With PBEsol, we obtain for InGaSbBi (space group R3m) a cell volume V (hexagonal axes) of 398.0 Å³ and a number of atoms in the cell of 12.

Calculations on WMoN$_2$ (space group P3m1) with r2SCAN yield a cell volume V of 46.78 Å³ and a number of atoms in the cell of 4.

Calculations on TiBiO$_3$ (space group Pm$\bar{3}$m) with PBE yield a cell volume V of 62.38 Å³ and a number of formula units Z of 1.

Calculations on SrSiF$_6$ (space group I4/m) with PBE yield a cell volume V (Z = 2) of 279.2 Å³ and a volume per atom of 17.45 Å³.